Simulation summary

Ba2GaAl (R3m) was studied in r2SCAN+rVV10, where its nearest neighbours (Ga–Al) equals 2.58 Å, its nearest neighbours (Ba–Al) equals 3.54 Å and its nearest neighbours (Ba–Ga) equals 3.54 Å. Within r²SCAN, monoclinic AgCa₃Ge₃ (#12) is found to have a nearest neighbours (Ge–Ge) of 2.48 Å, a nearest neighbours (Ag–Ge) of 2.64 Å, a nearest neighbours (Ca–Ge) of 3.10 Å and a nearest neighbours (Ca–Ag) of 3.14 Å. tetragonal MgNb₂Ru₃ (#123) was studied in r²SCAN, where its nearest neighbours (Nb–Ru) equals 2.62 Å and its nearest neighbours (Mg–Ru) equals 2.80 Å. Within r2SCAN+rVV10, triclinic C₈H₁₀N₁₄O₄ (#2) is found to have a nearest neighbours (H–N) of 1.02 Å, a nearest neighbours (C–H) of 1.08 Å, a nearest neighbours (O–N) of 1.23 Å and a nearest neighbours (C–N) of 1.31 Å.